DFT results

At the optB88-vdW level, SnPdLa(001) (Pnma) (15.8 Å slab) shows a density of states within about 0.2 eV of the Fermi energy of 0.714 states/eV per atom.

At the HSE06+D3(BJ) level, CdI2-type ZrTe<sub>2</sub> (+1% [11-20] uniaxial strain) shows a density of states within about 0.2 eV of the Fermi energy of 0.207 states/eV per atom, a mean Fermi speed of 5.185 10⁵ m/s, an energy relative to the unstrained structure of 0.571 meV atom⁻¹ and a σ<sub>uniaxial</sub> (tensile > 0) of 0.781 GPa.